TASK gives orthorhombic InSiPS [Cmc21] a computed excess of the least direct gap over the band gap in TASK of 0.11 eV. HSE06+D3 predicts that Hf3Br2Cl4 [P3m1] has a lattice constant a of 3.355 Å, a lattice constant c of 20.69 Å, a density of 6.891 g/cm³, a mean distance to the nearest neighbour of 2.607 Å, a shortest distance from Br to its first shell of neighbours of 2.685 Å and a longest distance from Br to its first shell of neighbours of 2.686 Å. DFT-r2SCAN gives orthorhombic Rh5Ga2Si [Pbam] a field gradient Vzz (Ga) of 5.31 ×10²¹ V/m², a field gradient's asymmetry (Ga) of 0.20, a quadrupole coupling size (Ga) of 22.0 MHz, a highest NQR line (Ga) of 11.1 MHz, a field gradient Vzz (Si) of 2.62 ×10²¹ V/m² and a field gradient's asymmetry (Si) of 0.60. r2SCAN with spin–orbit coupling predicts that holes in K2B12H12 [Fm-3] (remark: The holes are so heavy that they may hop rather than move in bands, which the calculation assumes) has a highest power factor over relaxation time (300 K) of 8.3 ×10¹⁰ W/(m K² s), a highest power factor over relaxation time (600 K) of 11 ×10¹⁰ W/(m K² s) and a highest power factor over relaxation time (900 K) of 14 ×10¹⁰ W/(m K² s). DFT-r2SCAN gives tetragonal TiTaNiPd [P4mm] an electrons per atom (filled shells, Pd 4d) of 9.2 and a band centre from the Fermi level (filled shells, Pd 4d) of -3.63 eV. DFT-r2SCAN predicts that triclinic MnRhTiTe4 [P1] has a sizes of spin moments (with spin-orbit coupling, Mn) of 4.22 μB, a sizes of spin moments (with spin-orbit coupling, Ti) of 0.53 μB and a net spin moment (with spin-orbit coupling) of 0.71 μB per formula unit. LDA+U+SOC predicts that a two-dimensional crystal of monoclinic UB2O6 (uranyl metaborate) [C2] (1 ML) has a surface electron affinity of 4.7 eV. DFT-HSE06 gives monoclinic CdTcO4 [C2/c] a sizes of the largest moments within atomic spheres (Tc) of 0.43 μB. r2SCAN+rVV10 gives monoclinic MnVS4 [P2/m] a formation energy of -0.9 eV per atom. DFT-r2SCAN gives monoclinic Ca3Ir2Ge4 [C2/m] a mean Bader basin volume (Ca) of 13.8 Å³, a mean Bader basin volume (Ir) of 25.3 Å³ and a mean Bader basin volume (Ge) of 23.5 Å³. DFT-HSE06 predicts that SrPdP2O7 [Imma] has a computed least direct gap of 2.55 eV and a computed band gap with spin-orbit coupling of 2.55 eV. DFT-PBEsol predicts that Nb4Mn [I4/m] (+1% biaxial strain in the (001) plane) (remark: without LO-TO splitting) has a highest zone-center phonon frequency of 252 cm⁻¹. r2SCAN+rVV10 with HSE06 band edges gives SiO2(10-10) (P3221) deposited on MgB9N(0001) (R-3m) a valence offset (film less substrate) of -3.68 eV and a conduction offset (film less substrate) of 1.83 eV. r2SCAN+D4 gives a two-dimensional crystal of monoclinic CuSO4 (copper(II) sulfate) [P21/m] (1 ML) (remark: not the ground state; doubtful) a mean electron effective mass of 4.27 electron masses. DFT-r2SCAN gives NaZr2PTe2 [R-3m] (on the lattice of NaZr2AsTe2) a lowest optical phonon at the zone centre (negative if imaginary) of 74.14 cm⁻¹. DFT-r2SCAN gives β-potassium silanide [Pnma] a density of 1.47 g/cm³, an energy above competing phases of 42 meV/atom and a cohesive energy of 2.69 eV/atom.